Simulation summary

crystal; space group; system; theory; result; expt.
orthorhombic La2PtSi3; Fmmm, no. 69; -; r2SCAN meta-GGA; "reflectivity at 450 nm 44 %; reflectivity at 550 nm 45 %; reflectivity at 633 nm 47 %; reflectivity at 650 nm 48 %"; -
triclinic Zr3GeP; P1, no. 1; Cm-type order, 38% pairs of dissimilar atoms; r2SCAN meta-GGA; V/N 20.2 Å³ per atom; -
Ba2InGaO5; Imma; N on O's site, site 4c at 0.25 0.25 0.25, in the growth that favours it most; r2SCAN with HSE06 band edges; "defect formation energy of the 0 charge state for EF at the valence band edge 2.59 eV; defect formation energy of the -1 charge state for EF at the valence band edge 3.94 eV"; -
monoclinic Y4In3Te8; C2/m, no. 12; -; r2SCAN+rVV10; "Y 4d contribution to N(EF) in states per eV per Y atom 0.67; In 5s contribution to N(EF) in states per eV per In atom 0.65; In 5p contribution to N(EF) in states per eV per In atom 0.14; Te 5s contribution to N(EF) in states per eV per Te atom 0.016; Te 5p contribution to N(EF) in states per eV per Te atom 0.20"; -
orthorhombic NbAu2; Cmcm, no. 63; Li replacing Au (LiAu), 1/24 substitution; vdW-DF; electronic density of states near the Fermi level (within about 0.4 eV) 0.663 states/eV per atom; -
TiO2(B); C2/m, no. 12; Pd replacing Ti (PdTi) (5-fold site), 1/12 substitution; HSE06 hybrid DFT; "calculated largest eigenvalue gap in the neighborhood of the Fermi level 3.554 eV; calculated occupied-unoccupied gap 3.554 eV"; TiO2 (TiO2 (B), C2/m): band gap = 3.0 eV (n-type)
trigonal Y4ZrSi3; P-31m, no. 162; -; r2SCAN meta-GGA; formation energy -0.77 eV per atom; -
RhPt2; P-3m1; -; r2SCAN meta-GGA; "free-carrier plasma frequency 6.68 eV; √⟨v_F²⟩ 4.80 ×10⁵ m/s; product of resistivity and mean free path 6.12 ×10⁻¹⁶ Ω m²; min. plasma freq. 5.18 eV; max. plasma freq. 7.31 eV; resistivity–mean free path product along the best axis 5.08 ×10⁻¹⁶ Ω m²"; -
monoclinic InMoO4F; C2/m, no. 12; uniaxial strain ε = +3% along [001]; DFT (PBEsol); "E_strain 0.474 meV/atom; σ (uniaxial, tension positive) 0.315 GPa"; -
trigonal Nb2W3S2Se8; P3m1, no. 156; -; r2SCAN+rVV10; V/N 20.7 Å³ per atom; -
Sc3Al; P63/mmc; -; r2SCAN meta-GGA; "site-projected magnetic moment of Sc 0.38 μ_B; site-projected magnetic moment of Al -0.06 μ_B"; -
triclinic C20H18N4O12S2; P-1, no. 2; -; r2SCAN+rVV10; formation energy -0.47 eV per atom; -
monoclinic BaWF5; C2/c, no. 15; -; r2SCAN+U; "nearest-neighbour bond length d(W–F) 2.05 Å; nearest-neighbour bond length d(Ba–F) 2.53 Å"; -
InRuO4; P2/c; -; HSE06 hybrid DFT; calculated band-gap energy 2.21 eV; -
rhombohedral BaHf6N9; R-3, no. 148; -; r2SCAN meta-GGA; net magnetic moment μ 0.00 μB/atom; -
monoclinic LiMg2GeP3; Cc, no. 9; -; r2SCAN meta-GGA; "density ρ 2.55 g cm⁻³; energy above the lowest-energy combination of other phases 69 meV/atom; crystal binding energy relative to isolated atoms 3.27 eV per atom"; -
orthorhombic Mg3(BO3)2; Pnnm, no. 58; Ge replacing B (GeB); HSE06 hybrid DFT; "(-1/+1) defect level above the top of the valence band 4.71 eV; (-1/+1) defect level below the bottom of the conduction band 2.56 eV"; -
C7H7IN2O; P-1; -; rVV10; min. optical phonon freq. at Γ (imag. as negative) 31.37 cm-1; -
FeRh3Ir6; P21/m; -; r2SCAN meta-GGA; magnitude of ms(Fe) with SOC 3.08 μ_B; -
rhombohedral Ca2LaNi2Pt7; R-3m, no. 166; -; r2SCAN meta-GGA; "d ln μ/d ln V of the magnetic moment μ 2.86; bulk modulus 158 GPa"; -
cubic CaPdTe; F-43m, no. 216; -; PET-OMat-S (machine-learned potential); formation energy -1.07 eV per atom; -
triclinic LiMo2(PO4)3; P-1, no. 2; -; r2SCAN+U; "energy above hull (E_hull) 6 meV/atom; density ρ 3.41 g cm⁻³"; -
Mg3RhIn3; P63/mmc; -; r2SCAN meta-GGA; N(EF) 0.37 per eV per atom; -
tetragonal Sr4Bi2O; I4mm, no. 107; -; r2SCAN+rVV10; "per-axis rms displacement of Sr atoms from equilibrium at 298 K 0.112 Å; per-axis rms displacement of Bi atoms from equilibrium at 298 K 0.103 Å; per-axis rms displacement of O atoms from equilibrium at 298 K 0.160 Å"; -